Computed values

Sc4ZrRu in P4/mmm was studied in r²SCAN, where its reflectivity at 450 nm equals 48 %, its reflectivity at 550 nm equals 45 %, its reflectivity at 633 nm equals 50 % and its reflectivity at 650 nm equals 52 %.

Within r²SCAN, CaRh3GeSi in P-6m2 is found to have a reflectivity at 450 nm of 50 %, a reflectivity at 550 nm of 67 %, a reflectivity at 633 nm of 63 % and a reflectivity at 650 nm of 63 %.

aluminum(III) oxide (Al2O3) in Pbca was studied in r²SCAN shifted to the HSE06 gap, where its refractive index in the long-wavelength limit equals 1.72, its ε∞ equals 2.97, its n at 589 nm equals 1.74, its double refraction at long wavelengths equals 0.002, its birefringence (λ = 589 nm) equals 0.002 and its Abbe number equals 90. Experimentally, Al2O3 (corundum, R-3c) has a refractive index of 1.76 (average value) and a size of the birefringence of 0.008 (ruby and sapphire varieties). Experimentally, Al2O3 (phase not stated) has an electronic permittivity of 3.1 (square of refractive index).

Ti3MoSi2 in P4/mmm was studied in PET-MAD-S 1.6 (machine-learned potential), where its compression modulus equals 144 GPa.

Within r²SCAN, CaMg14FeO16 in P4/mmm is found to have a magnetic transition temperature from mean-field theory (MFT) of 200 K, a θCW of -191 K, a magnon band width of 27 meV and a maximum magnon velocity of 17 km s⁻¹.

Mn2FeN2 in I4/mmm was studied in r²SCAN, where its electric field gradient (EFG) Vzz at nitrogen nuclei equals -0.55 ×10²¹ V/m², its quadrupole asymmetry parameter for nitrogen equals 0.00, its magnitude of e²qQ/h at the N site equals 0.273 MHz and its highest NQR transition frequency for N equals 0.205 MHz.

Ca4CuIn3 in P4/mmm was studied in r²SCAN, where its ρ × λ (worst axis) equals 19.7 ×10⁻¹⁶ Ω m².

Within r²SCAN, the (111) surface of TmRh3C in Pm-3m (outermost layer C, subsurface TmRh3) is found to have a work function Φ of 4.55 eV.